Computed values

Task: estimate the SevenNet-l3i5 (machine-learned potential) result for PbTiO2Te [P4mm, no. 99].
Answer: unit cell volume (5 atoms) 100.4 Å³